Simulation summary

| Crystal | Symmetry | System | Method | Remark | Highest zone-center phonon frequency [cm-1] |
|---|---|---|---|---|---|
| CuZr2 | C2/m | at 7.5 GPa | PET-MAD-S 1.6 (machine-learned potential) | without LO-TO splitting | 253 |